First-principles data

r2SCAN run on Na₃GaF₆ in R3̄, No. 148 finished: energy above hull = 13 meV/atom, cohesive energy = 4.15 eV/atom, density = 3.36 g/cm³
r²SCAN+rVV10 run on RbSrCdCl5 in C2/c finished: energy above hull = 95 meV/atom, cohesive energy = 3.48 eV/atom, density = 2.92 g/cm³
r²SCAN+U run on Na₃CrCl₆ in P3̄1c, No. 163 finished: energy above hull = 2 meV/atom, density = 2.29 g/cm³
r2SCAN run on Ba₅Ti₂N₆ in P1̄, No. 2 finished: energy above hull = 0.0 meV/atom, cohesive energy = 4.95 eV/atom, density = 5.51 g/cm³
r²SCAN+U run on Sr₃CuNb₂O₉ in C2/m, No. 12 finished: energy above hull = 8 meV/atom, density = 5.62 g/cm³
r²SCAN+U run on Ba₂Ni₇F₁₈ in P1̄, No. 2 finished: energy above hull = 0.0 meV/atom, density = 5.13 g/cm³
r²SCAN+rVV10 run on HgSiSe₃ in P1̄, No. 2 finished: energy above hull = 31 meV/atom, cohesive energy = 3.11 eV/atom, density = 5.76 g/cm³, formation energy with spin-orbit coupling = -0.380 eV/atom
r²SCAN+rVV10 run on FrNpTe2 in P63/mmc finished: energy above hull = 0.0 meV/atom, density = 7.09 g/cm³, formation energy with spin-orbit coupling = -1.348 eV/atom
r2SCAN run on Eu₂RuH₆ in Fm3̄m, No. 225 finished: energy above hull = 0.0 meV/atom, cohesive energy = 3.42 eV/atom, density = 6.55 g/cm³
r²SCAN+rVV10 run on BaSiTe₃ in P1̄, No. 2 finished: energy above hull = 65 meV/atom, cohesive energy = 3.79 eV/atom, density = 5.11 g/cm³, formation energy with spin-orbit coupling = -0.870 eV/atom
r2SCAN run on GdMoB₄ in Pbam, No. 55 finished: energy above hull = 0.0 meV/atom, cohesive energy = 6.37 eV/atom, density = 7.65 g/cm³
r2SCAN run on RhAsS in Pca2₁, No. 29 finished: energy above hull = 0.0 meV/atom, cohesive energy = 4.50 eV/atom, density = 7.11 g/cm³; vs expt.: RhAsS (pyrite-type derivative): density = 7.22 g/cm³ (298 K, X-ray density)
r²SCAN+rVV10 run on Bi₃AsS₆ in P2₁/m, No. 11 finished: energy above hull = 71 meV/atom, cohesive energy = 3.23 eV/atom, density = 5.78 g/cm³, formation energy with spin-orbit coupling = -0.218 eV/atom
r2SCAN run on RbCoVSe₃ in P2₁/m, No. 11 finished: energy above hull = 17 meV/atom, cohesive energy = 3.86 eV/atom, density = 4.87 g/cm³
r²SCAN+rVV10 run on C₁₆H₁₂CoO₆ in P2₁/c, No. 14 finished: energy above hull = 219 meV/atom, cohesive energy = 5.29 eV/atom, density = 1.81 g/cm³
r2SCAN run on Sr₄Zr₃O₁₀ in Pbca, No. 61 finished: energy above hull = 5 meV/atom, cohesive energy = 6.61 eV/atom, density = 5.27 g/cm³
r2SCAN run on double perovskite Sr₂CuIrO₆ finished: energy above hull = 0.0 meV/atom, density = 7.14 g/cm³, formation energy with spin-orbit coupling = -1.824 eV/atom
r2SCAN run on Li₃Pu₂TiS₆ in C2/m, No. 12 finished: energy above hull = 38 meV/atom, cohesive energy = 4.59 eV/atom, density = 5.19 g/cm³
r2SCAN run on Sr2YReO6 in P21/c finished: energy above hull = 19 meV/atom, cohesive energy = 6.13 eV/atom, density = 6.55 g/cm³, formation energy with spin-orbit coupling = -2.900 eV/atom
r²SCAN+U run on Fr₂CoSiO₄ in Cmc2₁, No. 36 finished: energy above hull = 0.0 meV/atom, density = 6.34 g/cm³, formation energy with spin-orbit coupling = -2.209 eV/atom
r²SCAN+rVV10 run on C₅H₅ClN₄ in Cmce, No. 64 finished: energy above hull = 263 meV/atom, cohesive energy = 4.78 eV/atom, density = 1.58 g/cm³
r²SCAN+rVV10 run on RbLiNpSe₃ in Cmcm, No. 63 finished: energy above hull = 0.0 meV/atom, cohesive energy = 4.18 eV/atom, density = 5.61 g/cm³, formation energy with spin-orbit coupling = -1.583 eV/atom
r2SCAN run on NaCmSiO₄ in Pnma, No. 62 finished: energy above hull = 6 meV/atom, cohesive energy = 6.06 eV/atom, density = 6.15 g/cm³, net moment = 0.00 μB per formula unit, formation energy with spin-orbit coupling = -3.064 eV/atom
r²SCAN+rVV10 run on WMo₂Te₄Se₂ in P6̄m2, No. 187 finished: energy above hull = 42 meV/atom, cohesive energy = 4.35 eV/atom, density = 7.81 g/cm³, formation energy with spin-orbit coupling = -0.352 eV/atom